We ran PET-OMat-S (machine-learned potential) on Ti3Co2PtSi3 (Cm, no. 8) and found that its volume of the unit cell is 269.1 Å³ and its number of formula units Z is 2.
When Sr4ICl7 (Pm, no. 6) is calculated with LDA, the volume of the unit cell is 297.7 Å³ and the number of formula units Z is 1.
When Ba2IrO4 (I4/mmm, no. 139) is calculated with rMS-RPBEl, the volume of the unit cell (Z = 2) is 219.7 Å³.
When TaPbSe2 (P63/mmc) is calculated with r2SCAN+SOC, the volume of the unit cell is 196.9 Å³ and the number of formula units Z is 2.
We ran HSE12 on W2CuRh (Pmm2, no. 25) and found that its volume of the unit cell (Z = 1) is 56.40 Å³.
We ran PBE+U on Li3AgCr2O6 (C2/m) and found that its volume of the unit cell (24 atoms) is 237.8 Å³.
When KCdP (P4/nmm) is calculated with LDA, the volume of the unit cell (6 atoms) is 142.9 Å³.
We ran PET-MAD-S 1.6+D3(BJ) (machine-learned potential) on Cd6S5Te (R3, no. 146) and found that its volume of the unit cell (hexagonal axes, Z = 3) is 948.5 Å³ and its volume per atom is 26.35 Å³.
We ran rMS-RPBEl on AlScIn2N4 (Cmmm) and found that its volume of the unit cell is 185.1 Å³ and its number of formula units Z is 2.
We ran MACE-MPA-0+D3(BJ) (machine-learned potential) on HfZr3O8 (P1, no. 1) and found that its volume of the unit cell is 137.8 Å³ and its number of formula units Z is 1.
When Ti2Pd3Ag (P4mm) is calculated with r2SCAN, the volume of the unit cell (6 atoms) is 93.67 Å³.
We ran HSEsol+SOC on La2YO2 (I4/mmm, no. 139) and found that its volume of the unit cell (Z = 2) is 285.8 Å³.